## Sr4AlNbO8 (P21/c)
r2SCAN results
unit-cell volume: 816.5 Å³
number of atoms in the cell: 56

## hafnon (HfSiO4)
r2SCAN results
unit-cell volume: 258.7 Å³
number of atoms in the cell: 24
volume per atom: 10.78 Å³

## SrLiSi (P6_3/mmc, No. 194)
PET-OMat-S (machine-learned potential) results
volume of the unit cell: 149.2 Å³
number of atoms in the cell: 6
volume per atom: 24.87 Å³

## Sb6S3Se2Te4 (Cm, No. 8)
optB88-vdW results
conventional cell volume (Z = 2): 918.8 Å³

## TiAu9 (C2/m, No. 12)
r2SCAN results
conventional cell volume (Z = 2): 346.2 Å³

## Mg2TlPb (Fm-3m)
r2SCAN results
unit cell volume (16 atoms): 400.2 Å³

## CaLaCu2Si4 (Amm2, No. 38)
HISS results
volume of the conventional unit cell: 290.4 Å³
number of atoms in the cell: 16
volume per atom: 18.15 Å³

## LiMnH2 (R-3m, No. 166)
r2SCAN results
unit cell volume (hexagonal axes): 96.72 Å³
number of formula units Z: 3

## MgMn2Cl6 (C2/m)
rVV10 results
remark: not the ground state
volume of the conventional unit cell: 408.4 Å³
number of formula units Z: 2

## RhNiCuGa (F-43m, No. 216)
PET-OMat-S (machine-learned potential) results
volume of the unit cell: 202.4 Å³
number of formula units Z: 4

## Sr2InOsO6 (P21/c)
r2SCAN results
unit cell volume: 262.8 Å³
number of atoms in the cell: 20
volume per atom: 13.14 Å³

## EuPdAl4 (Pmma, No. 51)
PBE+U results
unit-cell volume (12 atoms): 234.7 Å³

## Ti4NiCo (P4/mmm)
PET-OMat-S (machine-learned potential) results
unit-cell volume (6 atoms): 86.75 Å³

## CaBi2NpO8 (Cmmm, No. 65)
r2SCAN results
volume of the unit cell (24 atoms): 361.4 Å³

## Na3Li5Br8 (R-3m)
r2SCAN results
cell volume V (hexagonal axes, 48 atoms): 1092 Å³

## Co2Pd3Zn4 (I4/mmm, No. 139)
r2SCAN results
conventional cell volume: 238.0 Å³
number of atoms in the cell: 18